Electron transport in K$_2$(HCO$_3$)F·H$_2$O (#11) was studied in r2SCAN + spin-orbit coupling, where its Seebeck coefficient at 900 K (doping 1e+18 per cm³) equals -572 μV/K, its Seebeck coefficient at 900 K (doping 1e+19 per cm³) equals -375 μV/K and its Seebeck coefficient at 900 K (doping 1e+20 per cm³) equals -188 μV/K.
Hg on Cd's site in Hg2CdZnS4 (I-42m) was studied in HSE06 (remark: further charges may be stable), where its transition level above valence band (+2/0) equals 0.04 eV and its transition level below conduction band (+2/0) equals 1.33 eV.
Within r2SCAN shifted to the HSE06 gap, Cs$_3$O$_9$PbPu$_2$ (#8) is found to have a calculated onset above band gap of 0.15 eV, an onset of direct absorption at 10 per μm of 2.82 eV, a direct absorption at 589 nm of 0.00 per μm and an efficiency of an ideal solar cell 0.5 μm thick by direct absorption of 13.1 %.
Within PBEsol+D3(BJ), a magnesium substitutional on tin (next to 2 Si and 2 Sn) in Ge$_3$Si$_5$Sn$_4$ (#6) (1 of 8 replaced) (remark: doubtful: it includes the strain energy of another functional's geometry) is found to have a substitution energy of 0.58 eV.
Ag2Zn3Ga8 (Cmmm) was studied in r2SCAN, where its resistivity times mean free path along worst axis equals 13.3 ×10⁻¹⁶ Ω m².
Within r2SCAN, BeCd$_3$S$_4$ (#121) is found to have a rms displacement at 298 K (Cd, c) of 0.119 Å, a rms displacement at 298 K (Cd, perpendicular to c) of 0.118 Å, a rms displacement at 298 K (Be, c) of 0.104 Å, a rms displacement at 298 K (Be, perpendicular to c) of 0.105 Å, a rms displacement at 298 K (S, c) of 0.101 Å and a rms displacement at 298 K (S, perpendicular to c) of 0.100 Å.
Within LDA, AlPbTe$_3$ (#162) is found to have a calculated band gap of 0.00 eV.
cubic perovskite CsEuF$_3$ was studied in r2SCAN, where its interband ε2 (3 eV) equals 0.16 and its interband ε2 (5 eV) equals 0.15.
Br$_6$CrCsHg (#149) was studied in r2SCAN+U+rVV10, where its hole mass (in the ab plane) equals 6.3 m_e and its hole mass (along c) equals 27 m_e.
Cl$_4$NaYb (#13) was studied in r2SCAN+rVV10, where its energy above hull equals 0.0 meV/atom, its cohesive energy equals 3.76 eV/atom, its density equals 3.59 g/cm³ and its formation energy with spin-orbit coupling equals -2.337 eV/atom.
Cl$_6$MnRb$_2$ (#225) was studied in r2SCAN+U+rVV10, where its electron density of states mass equals 1.4 m_e, its effective density of conduction states at 300 K equals 4e+19 per cm³, its distance to the next conduction band of its spin equals 0.29 eV, its hole mass equals 2.0 m_e, its hole density of states mass equals 7.1 m_e and its effective density of valence states at 300 K equals 4.8e+20 per cm³.
an Au(100)/ZnGa$_2$S$_4$(100) junction, coincidence cell 2 was studied in r2SCAN+rVV10, where its shortest distance across equals 2.40 Å and its interface dipole equals -0.874 eV.
Within HSE06, Li5Rh3O8 (P-1) is found to have a sizes of the largest moments within atomic spheres (Rh) of 0.52 μB and a sizes of the largest moments within atomic spheres (O) of 0.10 μB.
magnesium sulfide (#160) was studied in r2SCAN, where its rms displacement at 298 K (Mg, c) equals 0.114 Å, its rms displacement at 298 K (Mg, perpendicular to c) equals 0.110 Å, its rms displacement at 298 K (S, c) equals 0.106 Å and its rms displacement at 298 K (S, perpendicular to c) equals 0.104 Å.
Within r2SCAN, IrNaS$_2$ (#166) is found to have an electron effective mass of 0.39 electron masses.
Within r2SCAN+rVV10, In$_2$SnTe (#122) is found to have a highest mode slope of 6.2 cm-1/GPa, a highest mode Gruneisen parameter of 1.20, a least Gruneisen parameter of modes from 50 cm-1 of -0.7 and a bulk modulus of 39 GPa.